First-principles data

compound; symmetry; functional; remark; total magnetic moment per atom [μ_B/atom]
YNi2Si2; I4/mmm; r2SCAN; -; 0.00
Hg3Zn2C4N4Cl2; Cm, no. 8; r2SCAN; -; 0.00
LaIrH2 (lanthanum iridium hydride); Cmcm, no. 63; r2SCAN; -; 0.00
K2AuSb (potassium gold antimonide); P6_3/mmc, no. 194; r2SCAN+rVV10; -; 0.00
La3SbO7; Cmcm, no. 63; r2SCAN; -; 0.00
SnZn2GeN4; Pc, no. 7; r2SCAN; -; 0.00
ScCaO2Cl; C2/m, no. 12; HSE06; -; 0.00
intermetallic NaAu4Al4; I422, no. 97; PBEsol; -; 0.00
AlCuSeS; Pnma, no. 62; PBE; -; 0.00
Rb2Sn2O3 (rubidium tin oxide); Pm-3m, no. 221; r2SCAN+rVV10; -; 0.00
intermetallic YRh3Tl2; P-3m1, no. 164; r2SCAN; -; 0.00
intermetallic SmGa4; I4/mmm, no. 139; r2SCAN; 4f moments left out; 0.00
HoNi2Ge2 (holmium nickel germanide); I4/mmm, no. 139; r2SCAN; 4f moments left out; 0.00
Tl2P2S6; Immm, no. 71; r2SCAN+rVV10; -; 0.00
BaRuPtAs2 (barium ruthenium platinum arsenide); I4/mmm, no. 139; r2SCAN; -; 0.00
ThCoSi2; Cmcm; r2SCAN; -; 0.00
Fe6SiP2; P-62m; r2SCAN; -; 1.37
Ho2ZnTiO6 (holmium zinc titanium oxide); P2_1/m, no. 11; r2SCAN; 4f moments left out; 0.00
Gd4N3Br3; C2/m, no. 12; r2SCAN+rVV10; -; 2.80
intermetallic MgZr5Cu2; P4/mmm, no. 123; r2SCAN; -; 0.13
RbBaCuC4 (rubidium barium copper carbide); I4mm, no. 107; HSE06; -; 0.00
LiB; P-42m; r2SCAN; -; 0.00
intermetallic Gd4IrAu3; Im-3m, no. 229; r2SCAN; -; 0.00
Fe4MnLiK4O10; I-42d, no. 122; r2SCAN+U; -; 0.00